| Crystal | Symmetry | Functional | Result |
|---|---|---|---|
| hexagonal UTa2WC4 | P6_3/mmc | r2SCAN meta-GGA | conventional cell volume (16 atoms) 186.4 Å³ |
| CuIn | Pm-3m | GGA-PBEsol | cell volume V 33.61 Å³; number of atoms in the cell 2 |
| Sn3V2S2Se8 | P3m1 | PBE+D3(BJ) | unit-cell volume (Z = 1) 336.9 Å³ |
| tetragonal ErOF | P4/nmm | r2SCAN meta-GGA | conventional cell volume (Z = 2) 67.08 Å³ |
| ZrTi2SnS8 | P2/m | rVV10 | volume of the unit cell (12 atoms) 259.1 Å³ |
| orthorhombic Ba2GeO4 | Fddd | r2SCAN+rVV10 | unit cell volume (Z = 8) 1020 Å³ |
| hexagonal Hf6CoSe2 | P-62m | rVV10 | cell volume V (Z = 1) 173.2 Å³; volume per atom 19.25 Å³ |
| Zn2Cd2SeS2Te | Cm | GGA-PBEsol | cell volume V 397.0 Å³; number of formula units Z 2 |
| monoclinic CuScSe2 | P2_1/c | r2SCAN meta-GGA | volume of the unit cell (Z = 8) 664.6 Å³ |
| cubic SiC7 | P-43m | PBE+D3(BJ) | conventional cell volume 54.56 Å³; number of atoms in the cell 8 |
| rhombohedral Pb2Au3Sb3O8 | R32 | GGA-PBE | conventional cell volume (hexagonal axes, Z = 3) 766.3 Å³ |
| orthorhombic ordered In0.5Al0.5P | Pmn2_1 | r2SCANh | volume of the conventional unit cell 182.7 Å³; number of atoms in the cell 8 |
| rhombohedral Ag3BO3 | R32 | PET-OMat-S (machine-learned potential) | volume of the unit cell (hexagonal axes, Z = 3) 292.9 Å³; volume per atom 13.95 Å³ |
| orthorhombic K3LuSb2 | Ibam | r2SCAN meta-GGA | conventional cell volume (24 atoms) 1001 Å³ |
| hexagonal Ti3Se3S | P6_3/m | r2SCAN+rVV10 | volume of the unit cell 285.6 Å³; number of atoms in the cell 14 |
| spinel MgSc2Te4 | - | r2SCAN meta-GGA | unit cell volume 1775 Å³; number of formula units Z 8; volume per atom 31.70 Å³ |